DFT results

ZnGa2GeN4 (space group I-42m) / G₀W₀@r2SCAN, with spin-orbit coupling where it matters, averaged at 300 K, over all directions / average hole effective mass (G0W0): 0.91 m₀
amorphous cobalt-boron-phosphorus (61 at.% Co, 20 at.% B and 19 at.% P) / r²SCAN (remark: a learned potential made the glass) / constant-volume specific heat (harmonic approximation, 500 K): 0.527 kJ/(kg K) / constant-volume specific heat (harmonic approximation, 600 K): 0.538 kJ/(kg K)
Be2SiCN4 (space group I212121) / r²SCAN / E_form: -0.77 eV/atom
La3Ti2Ge2Si2N11 (space group Pba2) / r²SCAN / volume per atom: 14.1 Å^3/atom
MgGeN2 (magnesium germanium nitride) (space group I-42d), N(i) center / r2SCAN with HSE06 band edges (remark: further charges may be stable) / zero-phonon line energy E_ZPL for capture of an electron by the defect with charge 0: 1.12 eV / d_FC (electron capture, initial charge state 0): 0.65 eV / ⟨ħω⟩ (e⁻ capture, initial q = 0): 92 meV / lower bound on the electron–phonon coupling strength (Huang–Rhys S) for electron capture at defect charge 0: 7.1 / classical energy barrier to non-radiative electron capture by the defect in charge state 0: 0.08 eV
MgHg4Te5 (space group I-4m2), electrons / HSE06 + spin-orbit coupling / S (600 K, doping 1e+18 cm⁻³): -165 μV K⁻¹ / S (600 K, doping 1e+19 cm⁻³): -78 μV K⁻¹
TiMo2Ga (space group Ama2) / r²SCAN / bulk modulus: 197 GPa
Cu2ZnSiTe2S2 (space group C2), at 600 K / r²SCAN / lattice thermal conductivity along the a axis within a single 100 nm grain: 1.6 W m-1 K-1 / phonon thermal conductivity in the b direction inside one 100 nm grain: 1.6 W m-1 K-1 / grain-interior phonon thermal conductivity parallel to c at 100 nm grain size: 1.6 W m-1 K-1
PuNiC2 (space group Amm2) / r²SCAN / E_form: -0.23 eV/atom
Dy2RuB6 (space group Pbam) / r²SCAN / volume per atom: 10.7 Å^3/atom
Ca2Rh5GaB2 (space group P4/mbm) / r²SCAN / optical absorption per unit volume of a small spherical particle in water between 400 and 700 nm: 17 μm²/μm³ / optical absorption per unit volume of a small spherical particle in water between 700 and 1350 nm: 8.0 μm²/μm³
Nb2CSi (space group Pmm2), same cell size and shape as W2CSi / WC / density of states within about 0.2 eV of the Fermi energy: 0.687 states/eV per atom / Fermi-surface average of v_F: 2.946 10⁵ m/s
Y2PdGa10 (space group I4/mmm) / r²SCAN / yttrium 4d density of states at the Fermi energy per eV per yttrium atom: 0.29 / palladium 4d density of states at the Fermi energy per eV per palladium atom: 0.088 / gallium 4s density of states at the Fermi energy per eV per gallium atom: 0.062 / gallium 4p density of states at the Fermi energy per eV per gallium atom: 0.14
Mn2VO5 (space group C2/c), T/K = 600 / r2SCAN+U / median free path ℓ of the phonons that carry heat: 3.0 nm / κ-weighted median phonon speed: 3.0 km s⁻¹ / median phonon lifetime (heat-carrying modes): 1.1 ps
Ag2GeTe2S (space group Cmc21), Te(S) center / r2SCAN+rVV10 with HSE06 band edges (remark: Its formation energy is below zero at every Fermi level, so either the crystal takes up this defect in bulk, or a competing phase that would limit it isn't listed) / unpaired electron number in the q = 0 state: 0.00 / unpaired electron number in the q = -1 state: 1
Fe in place of Ga or In at the interface of In0.5Ga0.5P on GaAs(001), 1.56×10¹⁴ per cm² / HSE / site-energy difference ΔE (In0.5Ga0.5P interior − GaAs interior): -0.16 eV
Mg2Co2In (space group P4/mbm) / r²SCAN / E_form: 0.08 eV/atom
UNCl (uranium nitride chloride) (space group C2/m) / HSE / calculated smallest direct gap: 1.37 eV
CuAgMnSnSe4 (space group I-4), same cell size and shape as CuAgHgSnSe4 / HSE / net magnetic moment μ: 0.62 μB/atom
Ba2MgThSe5 (space group Cmc21) / r2SCAN+rVV10 / mean net atomic charge of Ba from Bader analysis: 1.45 e / mean net atomic charge of Mg from Bader analysis: 1.65 e / mean net atomic charge of Th from Bader analysis: 2.23 e / mean net atomic charge of Se from Bader analysis: -1.36 e
LaNi2Pt (space group R-3m) / r²SCAN / nearest-neighbour Ni–Ni distance: 2.56 Å / first-neighbor distance r(Ni–Pt): 2.57 Å / first-neighbor distance r(La–Ni): 2.95 Å / first-neighbor distance r(La–Pt): 2.99 Å
In8GaSi7O28 (space group Cm) / B3LYP (remark: the magnetic order is undecided) / net magnetic moment μ: 0.02 μB/atom
LiNbO3-type magnesium titanate (space group R3c), Al(Ti) center / r2SCAN with HSE06 band edges (remark: further charges may be stable) / zero-phonon line energy E_ZPL for capture of an electron by the defect with charge 0: 3.79 eV / d_FC (electron capture, initial charge state 0): 1.27 eV / ⟨ħω⟩ (e⁻ capture, initial q = 0): 60 meV / lower bound on the electron–phonon coupling strength (Huang–Rhys S) for electron capture at defect charge 0: 21.0 / classical energy barrier to non-radiative electron capture by the defect in charge state 0: 1.26 eV / peak emission energy E_em for electron capture at charge 0 (if radiative): 2.53 eV
CuAl4 (space group R-3m) / AM05 / calculated band gap: 0.00 eV
P3121 GeO2(10-11)/Fm-3m BaS(100) interface / r2SCAN+rVV10 / closest atomic contact across the interface: 2.20 Å
Ba2Te2SeS (space group P1), +1.2% biaxial strain in the (001) plane / evGW0@r2SCAN / calculated min. direct gap: 2.298 eV
AuInO2 (space group R-3m) / r²SCAN / phonon free energy at 50 K: 53 meV/atom / phonon free energy at 100 K: 50 meV/atom / phonon free energy at 200 K: 35 meV/atom / phonon free energy at 298 K: 11 meV/atom / phonon free energy at 600 K: -99 meV/atom / phonon free energy at 1000 K: -301 meV/atom
La2Pt6Ga (space group C2/m) / r²SCAN / density of states at the Fermi level with spin-orbit coupling: 0.42 per eV per atom
Hf5N2 (space group C2/c) / r²SCAN / free-carrier plasma frequency: 2.22 eV / √⟨v_F²⟩: 2.31 ×10⁵ m/s / figure of merit ρ_0λ: 25.0 ×10⁻¹⁶ Ω m² / ω_p,min: 2.12 eV / plasma frequency along the direction where it is highest: 2.35 eV / resistivity × MFP along the best axis: 22.1 ×10⁻¹⁶ Ω m²
orthorhombic NiGe (space group Pnma) / r²SCAN (remark: metallic, and in good metals electrons carry most of the heat) / κ_e (Wiedemann–Franz, 300 K): 67 W m-1 K-1 / bulk-to-shear modulus ratio: 2.10 / longitudinal wave velocity: 5.46 km s⁻¹ / sound velocity v_T (shear mode): 2.95 km s⁻¹ / average speed of sound: 3.29 km s⁻¹ / Debye temperature θ_D: 413 K / κ_min: 1.1 W m-1 K-1
R-3m GaGeTe(0001) on Fm-3m Li2Te(111) / r2SCAN+rVV10 with HSE06 band edges / valence-band edge of GaGeTe above that of Li2Te: 0.05 eV / conduction-band edge of GaGeTe above that of Li2Te: -2.07 eV
YIn3S6 (space group P21/m), H(i) center, at the allowed chemical potentials that minimize its formation energy / r2SCAN with HSE06 band edges / midgap formation energy: 0.71 eV